## TlSbS2 [P21/m]
r²SCAN+rVV10 results
total magnetic moment: 0.00 μB/formula unit

## Pt3Si [I4/mcm]
r2SCAN results
total magnetic moment: 0.00 μB/formula unit